DFT results

r²SCAN+rVV10 gives RbYSe4 (space group P4/nbm) an electron band mass of 0.51 m₀.